DFT results

| Compound | Symmetry | Case | Theory | Remark | Result |
|---|---|---|---|---|---|
| GaAl2P3 | P31m | (10-10) surface, 11.6 Å film | optB88-vdW | doubtful: it includes the strain energy of another functional's geometry | surface energy σ 0.95 J m-2 |
| MnTe(0001) (P63/mmc) with a Pt2Si(101) (I4/mmm) overlayer | - | - | r²SCAN+rVV10 | this method failed a lab check: work of separation | work of separation 1.13 J m-2 |